Formula & Symmetry & Method & Cell volume [Å³] & Number of formula units Z \\
\hline
Mn$_{12}$Ge$_{2}$SnSi & Fm-3, no. 202 & SevenNet-0 (machine-learned potential) & 766.0 & 4 \\